| Compound | Space group | Theory | Remark | Net magnetic moment [μB/formula unit] |
|---|---|---|---|---|
| MoReTe4 | P-6m2, #187 | r2SCAN+rVV10 | another spin order may be lower | 0.98 |
| Ni7Ga16CrS32 | C2/m, #12 | r2SCAN+rVV10 | the magnetic order is undecided | 0.00 |
| Ti12Mo4N15 | Fmm2 | r2SCAN | - | 0.00 |
| Fe7Ni2 | P-31m, #162 | LDA | another spin order may be lower | 18.73 |
| UPt | Cmcm, #63 | r2SCAN | - | 0.00 |
| Be3N4Te | I-42m, #121 | r2SCAN | - | 0.00 |
| V8O15 | P-1, #2 | PBEsol | doubtful: the smearing may have much effect on the result | 9.98 |
| NaMgFeF6 | P-31c, #163 | r2SCAN | - | 0.00 |
| PdP4S5 | P4_2/mnm, #136 | r2SCAN | - | 0.00 |
| ThCoGe2 | Immm, #71 | r2SCAN | - | 0.00 |
| Sr3PtTe4 | C2/m | r2SCAN | - | 0.00 |
| CuCd(SeO3)2 | P2_1/c, #14 | MS2 | in its own antiferromagnetic order | 0.00 |
| Hf2N2Te | Fmm2 | r2SCAN | - | 0.00 |
| lutetium oxyfluoride | R-3m, #166 | HSE06 | - | 0.00 |
| CaCu5-type LaNi5 | P6/mmm | r2SCAN | - | 1.78 |
| Na2SrCl4 | Cmc21 | r2SCAN | - | 0.00 |